TaRh2B2 [P31], pair: Rh Ta by a learned potential → MLIP-predicted minimum pair-swap energy ΔE$_{swap}$ 2.20 eV, ML-potential energy of the most stable other small-cell ordering relative to this one 85 meV per atom
tetragonal BaCdIn$_{2}$Pb [I4mm, tetragonal], pair: Cd In by a learned potential → MLIP-predicted minimum pair-swap energy ΔE$_{swap}$ 0.08 eV, ML-potential energy of the most stable other small-cell ordering relative to this one 4 meV per atom